Cu(100) (Fm3̄m)/MnS(100) (Fm3̄m) interface; r2SCAN+rVV10; shortest distance across: 2.53 Å; interface dipole: 1.04 eV
Ni₃Sn₄(100) (C2/m)/Ti₂AlN(0001) (P6₃/mmc) interface; r2SCAN+rVV10; shortest distance across: 2.32 Å
P6422 TaSi2(10-11) on I4/m Ga2Te5(100); r2SCAN+rVV10; shortest distance across: 2.61 Å; interface dipole: -0.68 eV
Al(111) (Fm3̄m)/SrIn₂P₂(0001) (P6₃/mmc) interface; r2SCAN+rVV10; shortest distance across: 2.72 Å; interface dipole: -0.426 eV